WC gives Cd4Sb2Se in I4/mmm a unit cell volume of 402.6 Å³ and a number of formula units Z of 2.
r2SCAN predicts that HfSnO4 in Pmmm has a unit cell volume of 148.2 Å³, a number of formula units Z of 2 and a volume per atom of 12.35 Å³.